Computed values

Cu2Au2Ag [C2/c]
functional: HSE06
cell volume V (Z = 4): 309.9 Å³

ScIn2N3 [Pnma]
functional: r2SCAN
cell volume V (24 atoms): 333.4 Å³
volume per atom: 13.89 Å³

CoNi2Si6 [Immm]
functional: r2SCAN
cell volume V (Z = 2): 228.6 Å³

ScWC2 [P63/mmc]
functional: PBE
cell volume V: 89.12 Å³
number of formula units Z: 2